- Hf2MnPt (P4/mmm): r2SCAN meta-GGA DOS at EF 0.80 per eV per atom
- hexagonal Bi₂Hf₃MnZr₃ (P-62m): r2SCAN meta-GGA DOS at EF 0.47 per eV per atom
- orthorhombic PdSe₅Ta (Cmcm): r2SCAN+rVV10 DOS at EF 0.21 per eV per atom
- tetragonal AlNi₆Sb (P4/mmm): r2SCAN meta-GGA DOS at EF 0.62 per eV per atom
- orthorhombic AuTi₂V (Ama2): r2SCAN meta-GGA DOS at EF 0.63 per eV per atom
- tetragonal Y₈Zn (I4/mmm): r2SCAN meta-GGA DOS at EF 1.10 per eV per atom
- orthorhombic Al₄CuPtY₂ (Amm2): r2SCAN meta-GGA DOS at EF 0.23 per eV per atom
- orthorhombic CaCuGa (Imm2): r2SCAN meta-GGA DOS at EF 0.49 per eV per atom